B2 TiRu by PBE0 → cell volume 28.56 Å³, number of formula units Z 1
SiO₂ (C2, no. 5) by PBE+D3 → conventional cell volume 407.3 Å³, number of formula units Z 8
Cs₂CaH₂Cl₂ (P4/mmm, no. 123) by PBE+D4 → cell volume 227.0 Å³, number of atoms in the cell 7
Mo2ReB2 (P4/mbm) by r2SCAN → unit-cell volume 111.8 Å³, number of atoms in the cell 10
tetradymite (Bi₂Te₂S) by rVV10 → volume of the unit cell (hexagonal axes) 491.8 Å³, number of formula units Z 3
NiAs-type CoS (P63/mmc) by r2SCAN+rVV10 → unit cell volume 48.83 Å³, number of formula units Z 2
MgScHf₂N (P4/mmm, no. 123) by PET-MAD-S 1.6 (machine-learned potential) → unit cell volume 88.71 Å³, number of atoms in the cell 5
Tl₆In₃Br₁₄ (P3, no. 143) by r2SCAN+rVV10 → unit cell volume (Z = 1) 780.9 Å³, volume per atom 33.95 Å³
La₄YSe₅ (I4/mmm, no. 139) by r2SCAN+rVV10 → unit cell volume 545.0 Å³, number of formula units Z 2
YMoN₃ (Cmcm, no. 63) by PBEsol → volume of the conventional unit cell (Z = 4) 264.8 Å³
YRuGa2 (Pnma) by PBEsol → conventional cell volume (Z = 4) 289.9 Å³
BiScO3 (C2/c) by r2SCAN → volume of the conventional unit cell 550.8 Å³, number of atoms in the cell 40
Cu₂Mo₂O₅ (P-1, no. 2) by r2SCAN → unit cell volume (Z = 8) 864.0 Å³
CaSn3Te4 (Pm-3m) by PET-OMAD-S (machine-learned potential) → unit-cell volume (8 atoms) 249.6 Å³
LiMgIn₂ (F-43m, no. 216) by PBEsol → unit cell volume 351.2 Å³, number of formula units Z 4, volume per atom 21.95 Å³
La₃Cu₂GaO₉ (P-3c1, no. 165) by r2SCAN+U → conventional cell volume (Z = 2) 350.1 Å³